Simulation summary

Q: What does DFT-r2SCAN give for VNi [I4_1/amd]?
A: The volume is 12.0 Å³/atom.

Q: What does DFT-HSE06 give for ZnMn4O5 [I-4]?
A: The volume is 12.9 Å³/atom.

Task: estimate the DFT-r2SCAN result for SrLiSi [P6_3/mmc].
Answer: volume 25.0 Å³/atom

Q: What does DFT-r2SCAN give for Cr2RuIr5 [Amm2]?
A: The volume is 13.6 Å³/atom.